CsCl in No. 194 | DFT (PBE) | unit-cell volume (Z = 2): 216.5 Å³
AlPO4 in No. 20 | r2SCAN+rVV10 | unit-cell volume (Z = 4): 329.0 Å³
Sc3Hf2TaIr6 in Cmmm | optB88-vdW | unit-cell volume (Z = 2): 407.5 Å³
TiCoBi in F-43m | DFT (LDA) | unit-cell volume (12 atoms): 204.1 Å³